Formula & Symmetry & System & Method & Remark & Result \\
\hline
monoclinic HfO2 & P21/c & Mg on Hf's site next to Si on Hf's site & DFT (r2SCAN) & some electrons of Mg_Hf–Si_Hf(-3) may be the host's own & triple acceptor level (2-/3-) above E$_{v}$ 4.17 eV \\
tetragonal PbTiO$_{3}$ & P4mm & Nb dopant on a Ti site & hybrid DFT (HSE06) & further charges may be stable & donor level (1+/0) above E$_{v}$ 2.52 eV; donor level (1+/0) below E$_{c}$ 0.60 eV \\
ceria (CeO2) & Fm-3m & interstitial Al & r2SCAN with HSE06 band edges & further charges may be stable & triple donor level (3+/2+) above E$_{v}$ 2.88 eV; triple donor level (3+/2+) below E$_{c}$ 0.64 eV \\
cubic CdZn$_{3}$Te$_{4}$ & P$\bar{4}$3m & vacant Cd site & r2SCAN+rVV10 with HSE06 band edges & - & double acceptor level (1-/2-) above E$_{v}$ 0.63 eV; double acceptor level (1-/2-) below E$_{c}$ 1.41 eV \\
wurtzite GaN & - & Ni dopant on a Ga site & r2SCAN with HSE06 band edges & further charges may be stable & acceptor level (0/1-) above E$_{v}$ 2.11 eV; acceptor level (0/1-) below E$_{c}$ 1.08 eV \\
trigonal Ge$_{3}$TeSe$_{2}$ & P3m1 & N dopant on a Se site, Wyckoff site 1b, x = 1/3, y = 2/3, z = 0.8 & hybrid DFT (HSE06) & - & acceptor level (0/1-) above E$_{v}$ 0.00 eV; acceptor level (0/1-) below E$_{c}$ 0.69 eV \\
HgCdSeS & R3m & Li on Cd's site & hybrid DFT (HSE06) & - & acceptor level (0/1-) above E$_{v}$ 0.03 eV; acceptor level (0/1-) below E$_{c}$ 0.66 eV \\
γ-Ca$_{2}$GeO$_{4}$ & - & Li dopant on a Ca site, Wyckoff position 4a (0, 0, 0) & DD-RSH-CAM & further charges may be stable & acceptor level (0/1-) above E$_{v}$ 2.89 eV; acceptor level (0/1-) below E$_{c}$ 4.80 eV \\
tetragonal ScGeSbO$_{6}$ & P4$_{2}$nm & N dopant on an O site, 4c position, (x, y, z) = (0.18, 0.18, 0.49) & hybrid DFT (HSE06) & - & acceptor level (0/1-) above E$_{v}$ 2.09 eV; acceptor level (0/1-) below E$_{c}$ 1.70 eV \\
cubic spinel Ge$_{3}$N$_{4}$ & - & P dopant on a N site & hybrid DFT (HSE06) & further charges may be stable & transition level (4+/0) above E$_{v}$ 1.22 eV; transition level (4+/0) below E$_{c}$ 2.22 eV \\
tetragonal Hf$_{3}$SiO$_{8}$ & I$\bar{4}$2m & N dopant on an O site, on the 8i (0.2, 0.2, 0.42) site & hybrid DFT (HSE06) & - & triple donor level (3+/2+) above E$_{v}$ 1.33 eV; triple donor level (3+/2+) below E$_{c}$ 4.99 eV; acceptor level (0/1-) above E$_{v}$ 1.91 eV; acceptor level (0/1-) below E$_{c}$ 4.41 eV \\
3C-SiC & F$\bar{4}$3m & complex of C on the Si site and an O dopant on a C site & hybrid DFT (HSE06) & - & double donor level (2+/1+) above E$_{v}$ 1.31 eV; double donor level (2+/1+) below E$_{c}$ 0.91 eV \\
half-Heusler YPtSb & - & Te dopant on a Sb site & r2SCAN with HSE06 band edges & further charges may be stable & donor level (1+/0) above E$_{v}$ 0.79 eV; donor level (1+/0) below E$_{c}$ 0.00 eV \\
Ca2Ta2O7 & C2/m & F on O's site, site 8j at 0.23 0.16 0.21 & r2SCAN with HSE06 band edges & - & donor level (1+/0) above E$_{v}$ 4.99 eV; donor level (1+/0) below E$_{c}$ 1.26 eV; acceptor level (0/1-) above E$_{v}$ 5.43 eV; acceptor level (0/1-) below E$_{c}$ 0.82 eV \\
zinc-blende InP & F-43m & In vacancy & DFT (r2SCAN) & v_In can rearrange into a lower defect & double acceptor level (1-/2-) above E$_{v}$ 0.45 eV; triple acceptor level (2-/3-) above E$_{v}$ 0.70 eV \\
amorphous Al3O3N & - & Ga on Al's site, mean over sites & hybrid DFT (HSE06) & this method failed its lab check in oxides; a learned potential made the glass; the carrier often lies away from the defect & donor level (1+/0) above E$_{v}$ 0.96 eV; donor level (1+/0) below E$_{c}$ 3.61 eV \\
luzonite-type InGa$_{3}$P$_{4}$ & - & interstitial H atom & r2SCAN with HSE06 band edges & - & transition level (1+/1-) above E$_{v}$ 1.30 eV; transition level (1+/1-) below E$_{c}$ 0.74 eV \\
amorphous In–Ga–Zn–O (14.3 at.% In, 14.3 at.% Ga, 14.3 at.% Zn and 57.1 at.% O) & - & interstitial Pt atom, site average & hybrid DFT (HSE06) & this method failed its lab check; a learned potential made the glass & triple donor level (3+/2+) above E$_{v}$ 0.82 eV; triple donor level (3+/2+) below E$_{c}$ 1.87 eV; donor level (1+/0) above E$_{v}$ 2.08 eV; donor level (1+/0) below E$_{c}$ 0.61 eV; transition level (2+/0) above E$_{v}$ 2.37 eV; transition level (2+/0) below E$_{c}$ 0.32 eV \\
monoclinic C$_{12}$H$_{16}$CaK$_{2}$N$_{12}$O$_{16}$ & C2/m & Li dopant on a Ca site & DD-RSH-CAM & further charges may be stable & acceptor level (0/1-) above E$_{v}$ 2.06 eV; acceptor level (0/1-) below E$_{c}$ 6.72 eV \\
monoclinic ZrO2 & P21/c & C on O's site next to Ta on Zr's site & hybrid DFT (HSE06) & the host may rearrange around C_O–Ta_Zr(+7); C_O–Ta_Zr(+7) may not be converged & transition level (7+/5+) above E$_{v}$ 2.02 eV; transition level (7+/5+) below E$_{c}$ 3.19 eV \\
trigonal CsBaB$_{3}$O$_{6}$ & P321 & vacant O site, 6g (0.09, 0.5, 0.7) & DD-RSH-CAM & further charges may be stable & transition level (2+/0) above E$_{v}$ 4.76 eV; transition level (2+/0) below E$_{c}$ 3.45 eV \\
cubic BiRhS & P2$_{1}$3 & interstitial H atom & DD-RSH-CAM & - & donor level (1+/0) above E$_{v}$ 0.76 eV; donor level (1+/0) below E$_{c}$ 0.00 eV \\
alpha-PtO$_{2}$ & P6$_{3}$mc & F dopant on an O site, Wyckoff position 2a (0, 0, 0.11) & hybrid DFT (HSE06) & - & donor level (1+/0) above E$_{v}$ 1.37 eV; donor level (1+/0) below E$_{c}$ 1.67 eV \\
hexagonal CdS & P6$_{3}$mc & vacant Cd site, Wyckoff site 2b, x = 1/3, y = 2/3, z = 0.83 & hybrid DFT (HSE06) & - & transition level (2+/0) above E$_{v}$ 0.81 eV; transition level (2+/0) below E$_{c}$ 1.36 eV; transition level (0/2-) above E$_{v}$ 1.08 eV; transition level (0/2-) below E$_{c}$ 1.09 eV \\
rhombohedral CaSc$_{2}$TiO$_{6}$ & R3 & La dopant on a Ca site & hybrid DFT (HSE06) & further charges may be stable & donor level (1+/0) above E$_{v}$ 4.22 eV; donor level (1+/0) below E$_{c}$ 0.99 eV \\
LiCa7Ge3H3 & Pnma & Na on Ca's site, site 8d at 0.09 0.11 0.94 & r2SCAN with HSE06 band edges & - & acceptor level (0/1-) above E$_{v}$ 0.15 eV; acceptor level (0/1-) below E$_{c}$ 1.09 eV \\
orthorhombic InSbS$_{3}$ & Pnma & Eu dopant on a Sb site & r2SCAN+rVV10 with HSE06 band edges & - & acceptor level (0/1-) above E$_{v}$ 0.99 eV; acceptor level (0/1-) below E$_{c}$ 1.14 eV \\
AlSiO3 & P-31m & interstitial H & DD-RSH-CAM & further charges may be stable & transition level (1+/1-) above E$_{v}$ 5.01 eV; transition level (1+/1-) below E$_{c}$ 3.76 eV \\
tetragonal SrHfO$_{3}$ & - & Nb dopant on a Hf site & DD-RSH-CAM & The perfect crystal gains by a distortion that a defect or a carrier set off in another calculation, so it is probably unstable at 0 K, and these numbers are for the undistorted form & donor level (1+/0) above E$_{v}$ 4.76 eV; donor level (1+/0) below E$_{c}$ 2.29 eV; acceptor level (0/1-) above E$_{v}$ 5.42 eV; acceptor level (0/1-) below E$_{c}$ 1.64 eV; double acceptor level (1-/2-) above E$_{v}$ 6.17 eV; double acceptor level (1-/2-) below E$_{c}$ 0.88 eV \\
monoclinic Rb$_{2}$Bi$_{2}$(SeO$_{3}$)$_{3}$F$_{2}$ & Cm & F on the O site, Wyckoff position 2a (0.94, 0, 0.42) & r2SCAN with HSE06 band edges & further charges may be stable & donor level (1+/0) above E$_{v}$ 2.29 eV; donor level (1+/0) below E$_{c}$ 2.24 eV; acceptor level (0/1-) above E$_{v}$ 2.63 eV; acceptor level (0/1-) below E$_{c}$ 1.90 eV \\
triclinic Ba$_{2}$YAlSe$_{5}$ & P$\bar{1}$ & Al on the Y site & DD-RSH-CAM & further charges may be stable & transition level (2+/0) above E$_{v}$ 0.39 eV; transition level (2+/0) below E$_{c}$ 2.64 eV \\
tetragonal CaB$_{2}$C$_{2}$ & I4/mcm & C on the B site & hybrid DFT (HSE06) & - & donor level (1+/0) above E$_{v}$ 0.97 eV; donor level (1+/0) below E$_{c}$ 0.03 eV \\